Calculated properties

When rhombohedral Mg₂SnGeO₆ in R3 is calculated with rigid-ion Morse (force field), the unit-cell volume (hexagonal axes) is 311.8 Å³ and the number of formula units Z is 3.